Q: What does r2SCAN with HSE06 band edges give for vanadium replacing Li in triclinic cesium lithium titanium oxide Cs$_{3}$LiTi$_{7}$O$_{16}$ (#1) (remark: further charges may be stable)?
A: The transition level above valence band (+1/0) is 4.46 eV.

Task: estimate the r2SCAN+rVV10 with HSE06 band edges result for the point defect C$_{Sb}$ in orthorhombic indium gallium aluminum antimonide InGaAlSb$_{3}$ (#44) (on the 2b lattice site at 0, 0.5, 0.59).
Answer: transition level above valence band (0/-1) 0.02 eV and transition level below conduction band (0/-1) 0.93 eV

Q: What does HSE06 hybrid DFT give for the point defect V$_{N}$ in hexagonal BN?
A: The transition level above valence band (+1/0) is 3.35 eV, the transition level below conduction band (+1/0) is 2.20 eV, the transition level above valence band (0/-1) is 4.28 eV and the transition level below conduction band (0/-1) is 1.27 eV.

Q: What does r2SCAN meta-GGA give for the point defect Li$_{Hf}$ in hafnium-oxygen glass (33.3 at.% Hf and 66.7 at.% O) (average over sites) (remark: the same calculation in HSE06 failed its lab check; a learned potential made the glass)?
A: The transition level above valence band (-1/-2) is 1.13 eV, the transition level above valence band (-2/-3) is 0.98 eV and the transition level above valence band (-1/-3) is 1.06 eV.

Q: What does HSE06 hybrid DFT give for the point defect Bi$_{Ac}$ in monoclinic rubidium actinium bismuth sulfide Rb$_{3}$Ac$_{2}$BiS$_{6}$ (#12)?
A: The transition level above valence band (0/-4) is 2.96 eV and the transition level below conduction band (0/-4) is 0.80 eV.

Q: What does DD-RSH-CAM give for Nb on Hf's site in CaHfTi2O7 (P-1) (site 2i at 0.5 0.76 0.97) (remark: further charges may be stable)?
A: The transition level above valence band (+1/0) is 4.11 eV.

Task: estimate the r2SCAN+rVV10 with HSE06 band edges result for the point defect V$_{Cd}$ in monoclinic cadmium zinc telluride CdZn$_{2}$Te$_{3}$ (#9) (remark: further charges may be stable).
Answer: transition level above valence band (+2/-1) 0.08 eV, transition level below conduction band (+2/-1) 1.93 eV, transition level above valence band (-1/-2) 0.22 eV and transition level below conduction band (-1/-2) 1.79 eV

Task: estimate the HSE06 hybrid DFT result for the point defect V$_{Ag}$ in orthorhombic barium silver silicide Ba$_{2}$AgSi$_{3}$ (#70).
Answer: transition level above valence band (0/-1) 0.00 eV and transition level below conduction band (0/-1) 0.17 eV